Simulation summary

stannite copper manganese tin sulfide (I-42m, No. 121), (001) face, outermost layer half a layer of Cu, subsurface 2 S, from the bulk band edges
functional: HSE06 hybrid DFT
surface ionization energy: 5.56 eV

TaNbO4 (C2/m), (110) surface, ending in O over O and Ta, from the bulk band edges
functional: r2SCAN meta-GGA
surface ionization energy: 3.66 eV